wurtzite ZnO (P63mc); DFT (r2SCAN); bulk modulus 150 GPa [measured: bulk modulus 142.56 GPa (wurtzite, single crystal, 298 K, adiabatic, Hill average, ultrasonic pulse)]
CsTe2O6 (Fd-3m); DFT (r2SCAN); bulk modulus 120 GPa
Ba8Ni6N7 (C2/c); DFT (r2SCAN); bulk modulus 60 GPa
Co<sub>2</sub>FeNi<sub>2</sub> (P4/m, No. 83), superlattice, 1/1 stacking; MEAM (force field); bulk modulus 205 GPa
CoGe<sub>2</sub>LaRh (I-4m2, No. 119); DFT (r2SCAN); bulk modulus 112 GPa
VTaGe (I4/mmm); DFT (r2SCAN) (remark: doubtful: the cell is unstable against strain in DFT); bulk modulus 169 GPa
Ba3SrPo4 (Pm-3m); DFT (r2SCAN); bulk modulus 28 GPa
OY (Fm-3m, No. 225); DFT (r2SCAN); bulk modulus 155 GPa